monoclinic Na3Ce2AcS6 [C2/m, monoclinic] by HSE06 → calculated band gap Eg 3.06 eV
rhombohedral MgTiN2 [R-3m, rhombohedral] by HSEsol, of the electrons alone, at long wavelengths → real part of the refractive index 2.929, refractive index anisotropy (Δn) 0.632
Nb5Pt4Cu [P4/mmm] by r2SCAN → resistivity–mean free path product along the worst axis 17.0 ×10⁻¹⁶ Ω m²
orthorhombic La4IrSi3 [Pmm2, orthorhombic] by r2SCAN → total spin moment (SOC included) 1.06 μB per formula unit